Calculated properties

Formula, Space group, Method, Intensity reflection coefficient at 450 nm [%], Intensity reflection coefficient at 550 nm [%], Intensity reflection coefficient at 633 nm [%], Intensity reflection coefficient at 650 nm [%]
Y3Mg, Immm, DFT (r2SCAN), 57, 58, 56, 55
tetragonal Ba₂LaB₁₈, P4/mmm, DFT (r2SCAN), 29, 28, 23, 21
monoclinic La₄Ni₂Cu₅, P2/m, DFT (r2SCAN), 51, 56, 58, 58
orthorhombic ordered In₀.₇₅Ga₀.₂₅, Cmcm, DFT (r2SCAN), 91, 90, 90, 90
triclinic BiSbP, P-1, r²SCAN+rVV10, 61, 61, 58, 58
tetragonal La₂PtAu₃Ge₄, P-4m2, DFT (r2SCAN), 50, 52, 55, 55
tetragonal Sr₂YPt₄In₃, P-4m2, DFT (r2SCAN), 43, 50, 60, 61
monoclinic V₂Ru₅Ir, Cm, DFT (r2SCAN), 70, 68, 66, 65
orthorhombic ZrPdAl₂, Cmcm, DFT (r2SCAN), 48, 54, 56, 56
rhombohedral Y₈Te₃Se₃S, R-3m, r²SCAN+rVV10, 38, 46, 52, 52
Ti5Re4Rh, P4/mmm, DFT (r2SCAN), 50, 52, 53, 53
monoclinic Mg₂MnTaN₄, P2/m, DFT (r2SCAN), 33, 29, 27, 26